r2SCAN+rVV10 predicts that PaHTeS [R3m, no. 160] has a hole effective mass in the ab plane of 1.5 m₀ and a mh* along c of 1.1 m₀.

r2SCAN+rVV10 gives RbAuThSe3 [Cmcm] a hole mass along the a-axis of 0.35 m₀, a mh* along c of 1.4 m₀ and an effective mass of holes in the b direction of 34 m₀.

r2SCAN+rVV10 predicts that NH4Cl·NH3 [Pca2_1, no. 29] has an effective mass of holes in the b direction of 12 m₀, a hole mass along the a-axis of 30 m₀ and a mh* along c of 31 m₀.

r2SCAN+rVV10 predicts that Pu2NpCs2Se6 [C2/m, no. 12] has a mh* (2° from a) of 20 m₀ and an effective mass of holes in the b direction of 24 m₀.